DFT results

Compound; Space group; Functional; Result
Ni1 Sc3 Te2 Zr3; P-62m, #189; r2SCAN meta-GGA; "energy above hull 52 meV/atom; cohesive energy 4.93 eV/atom; states at Fermi level 0.71 per eV per atom; unenhanced Sommerfeld coefficient 15.12 mJ/(mol K²); density 6.32 g/cm³; formation energy with spin-orbit coupling -0.660 eV/atom"
B3 Ir1; P-6m2, #187; r2SCAN meta-GGA; "energy above hull 132 meV/atom; cohesive energy 6.43 eV/atom; states at Fermi level 0.36 per eV per atom; unenhanced Sommerfeld coefficient 3.40 mJ/(mol K²); density 10.97 g/cm³; formation energy with spin-orbit coupling 0.004 eV/atom"
Ag1 Ga6 La1; P4/mmm, #123; r2SCAN meta-GGA; "energy above hull 0.0 meV/atom; cohesive energy 3.36 eV/atom; states at Fermi level 0.21 per eV per atom; unenhanced Sommerfeld coefficient 4.00 mJ/(mol K²); density 6.99 g/cm³"
type-II clathrate Na3Si17; -; r2SCAN meta-GGA; "energy above hull 21 meV/atom; cohesive energy 4.13 eV/atom; states at Fermi level 0.28 per eV per atom; unenhanced Sommerfeld coefficient 13.2 mJ/(mol K²); density 2.28 g/cm³"
ScAgAuGa; F-43m; r2SCAN meta-GGA; "energy above hull 121 meV/atom; cohesive energy 3.77 eV/atom; states at Fermi level 0.34 per eV per atom; unenhanced Sommerfeld coefficient 3.20 mJ/(mol K²); density 9.93 g/cm³; formation energy with spin-orbit coupling -0.496 eV/atom"
Au5 Y2 Zn5; Pmmm, #47; r2SCAN meta-GGA; "energy above hull 24 meV/atom; cohesive energy 3.26 eV/atom; states at Fermi level 0.44 per eV per atom; unenhanced Sommerfeld coefficient 12.4 mJ/(mol K²); density 11.3 g/cm³; formation energy with spin-orbit coupling -0.554 eV/atom"
Sr2Mg3Pd2; C2/m; r2SCAN meta-GGA; "energy above hull 11 meV/atom; cohesive energy 2.89 eV/atom; states at Fermi level 0.52 per eV per atom; unenhanced Sommerfeld coefficient 8.61 mJ/(mol K²); density 4.34 g/cm³"
Ag1 B1 Rh2; R-3m, #166; r2SCAN meta-GGA; "energy above hull 87 meV/atom; cohesive energy 5.13 eV/atom; states at Fermi level 0.49 per eV per atom; unenhanced Sommerfeld coefficient 4.60 mJ/(mol K²); density 10.35 g/cm³"
Co3 Mn1; P4/mmm, #123; r2SCAN meta-GGA; "energy above hull 3 meV/atom; cohesive energy 4.46 eV/atom; states at Fermi level 0.69 per eV per atom; unenhanced Sommerfeld coefficient 6.48 mJ/(mol K²); density 8.30 g/cm³"
S12 Sn5 Sr3; Ia-3d, #230; r²SCAN+rVV10; "energy above hull 60 meV/atom; cohesive energy 4.08 eV/atom; states at Fermi level 0.19 per eV per atom; unenhanced Sommerfeld coefficient 9.2 mJ/(mol K²); density 3.99 g/cm³; formation energy with spin-orbit coupling -1.071 eV/atom"
Ag2 Sr3 Zn2; C2/m, #12; r2SCAN meta-GGA; "energy above hull 23 meV/atom; cohesive energy 2.26 eV/atom; states at Fermi level 0.65 per eV per atom; unenhanced Sommerfeld coefficient 10.71 mJ/(mol K²); density 4.94 g/cm³"
Ni1 Pd9 Zn2; P4/mmm, #123; r2SCAN meta-GGA; "energy above hull 44 meV/atom; cohesive energy 3.91 eV/atom; states at Fermi level 1.04 per eV per atom; unenhanced Sommerfeld coefficient 29.4 mJ/(mol K²); density 11.07 g/cm³"
La2PdIn2; C2/m; r2SCAN meta-GGA; "energy above hull 84 meV/atom; cohesive energy 4.07 eV/atom; states at Fermi level 0.66 per eV per atom; unenhanced Sommerfeld coefficient 7.80 mJ/(mol K²); density 7.03 g/cm³"
LaCeY2N4; P2/m; r2SCAN meta-GGA; "energy above hull 38 meV/atom; cohesive energy 6.16 eV/atom; states at Fermi level 0.40 per eV per atom; unenhanced Sommerfeld coefficient 7.52 mJ/(mol K²); density 6.63 g/cm³"
Ag1 Ni1 Pt2; R-3m, #166; r2SCAN meta-GGA; "energy above hull 20 meV/atom; cohesive energy 4.81 eV/atom; states at Fermi level 0.66 per eV per atom; unenhanced Sommerfeld coefficient 6.28 mJ/(mol K²); density 15.64 g/cm³; formation energy with spin-orbit coupling -0.073 eV/atom"
La3RhSn; Pnma; r2SCAN meta-GGA; "energy above hull 4 meV/atom; cohesive energy 4.91 eV/atom; states at Fermi level 0.74 per eV per atom; unenhanced Sommerfeld coefficient 8.70 mJ/(mol K²); density 6.90 g/cm³; formation energy with spin-orbit coupling -0.809 eV/atom"
B1 Ni8 P2; C2/m, #12; r2SCAN meta-GGA; "energy above hull 63 meV/atom; cohesive energy 4.90 eV/atom; states at Fermi level 0.43 per eV per atom; unenhanced Sommerfeld coefficient 11.1 mJ/(mol K²); density 8.11 g/cm³"
Ag3 Au4 Pd2; C2/m, #12; r2SCAN meta-GGA; "energy above hull 10 meV/atom; cohesive energy 3.50 eV/atom; states at Fermi level 0.26 per eV per atom; unenhanced Sommerfeld coefficient 5.49 mJ/(mol K²); density 14.54 g/cm³; formation energy with spin-orbit coupling -0.107 eV/atom"
N3 S1 Y4; R-3m, #166; r2SCAN meta-GGA; "energy above hull 1 meV/atom; cohesive energy 6.26 eV/atom; states at Fermi level 0.17 per eV per atom; unenhanced Sommerfeld coefficient 3.20 mJ/(mol K²); density 5.52 g/cm³"
Mg6PtCu5; Cmmm; r2SCAN meta-GGA; "energy above hull 75 meV/atom; cohesive energy 3.16 eV/atom; states at Fermi level 0.30 per eV per atom; unenhanced Sommerfeld coefficient 8.4 mJ/(mol K²); density 5.98 g/cm³; formation energy with spin-orbit coupling -0.206 eV/atom"
Ni1 Pt1 Ta1 Ti1; P4mm, #99; r2SCAN meta-GGA; "energy above hull 102 meV/atom; cohesive energy 6.29 eV/atom; states at Fermi level 0.53 per eV per atom; unenhanced Sommerfeld coefficient 5.00 mJ/(mol K²); density 13.38 g/cm³; formation energy with spin-orbit coupling -0.542 eV/atom"
Mg2 Sr13; P-1, #2; r2SCAN meta-GGA; "energy above hull 30 meV/atom; cohesive energy 1.78 eV/atom; states at Fermi level 0.82 per eV per atom; unenhanced Sommerfeld coefficient 29.1 mJ/(mol K²); density 2.54 g/cm³"
Cu7Ag; R-3m; r2SCAN meta-GGA; "energy above hull 73 meV/atom; cohesive energy 3.69 eV/atom; states at Fermi level 0.28 per eV per atom; unenhanced Sommerfeld coefficient 5.28 mJ/(mol K²); density 9.33 g/cm³"
Zr9Ir7In14; Fm-3m; r2SCAN meta-GGA; "energy above hull 6 meV/atom; cohesive energy 5.11 eV/atom; states at Fermi level 0.27 per eV per atom; unenhanced Sommerfeld coefficient 18.9 mJ/(mol K²); density 9.99 g/cm³; formation energy with spin-orbit coupling -0.618 eV/atom"
B4 Cr3 Nb2; P21/c, #14; r2SCAN meta-GGA; "energy above hull 0.0 meV/atom; cohesive energy 5.92 eV/atom; states at Fermi level 0.49 per eV per atom; unenhanced Sommerfeld coefficient 10.35 mJ/(mol K²); density 7.14 g/cm³"
Cu5 Pt2 Rh1; I4/mmm, #139; r2SCAN meta-GGA; "energy above hull 63 meV/atom; cohesive energy 4.61 eV/atom; states at Fermi level 0.81 per eV per atom; unenhanced Sommerfeld coefficient 15.28 mJ/(mol K²); density 13.1 g/cm³; formation energy with spin-orbit coupling -0.075 eV/atom"
As1 Cu2 O4; I41/amd, #141; r²SCAN+U; "energy above hull 59 meV/atom; states at Fermi level 0.40 per eV per atom; unenhanced Sommerfeld coefficient 6.58 mJ/(mol K²); density 5.68 g/cm³"
Ni3Ag5; Cmmm; r2SCAN meta-GGA; "energy above hull 286 meV/atom; cohesive energy 3.25 eV/atom; states at Fermi level 0.69 per eV per atom; unenhanced Sommerfeld coefficient 12.96 mJ/(mol K²); density 10.11 g/cm³"
B7 Co1 Zr3; Cmcm, #63; r2SCAN meta-GGA; "energy above hull 84 meV/atom; cohesive energy 6.76 eV/atom; states at Fermi level 0.28 per eV per atom; unenhanced Sommerfeld coefficient 7.2 mJ/(mol K²); density 6.20 g/cm³"
Ca2 Ni2 Zn1; C2/c, #15; r2SCAN meta-GGA; "energy above hull 6 meV/atom; cohesive energy 3.18 eV/atom; states at Fermi level 0.47 per eV per atom; unenhanced Sommerfeld coefficient 5.50 mJ/(mol K²); density 4.59 g/cm³"
Ba1 Ga1 Ge2 Mg1; I-4m2, #119; r2SCAN meta-GGA; "energy above hull 50 meV/atom; cohesive energy 3.34 eV/atom; states at Fermi level 0.40 per eV per atom; unenhanced Sommerfeld coefficient 4.65 mJ/(mol K²); density 5.23 g/cm³"
Cr4 La3 O12 Sr1; Cm, #8; r²SCAN+U; "energy above hull 7 meV/atom; states at Fermi level 0.22 per eV per atom; unenhanced Sommerfeld coefficient 10.2 mJ/(mol K²); density 6.48 g/cm³"